Calculated properties

Compound  Space group  Method  Sizes of spin moments (with spin-orbit coupling, Pu) [μB]  Net spin moment (with spin-orbit coupling) [μB per formula unit]
PuTiF₇  No. 4  r²SCAN  4.16  4.85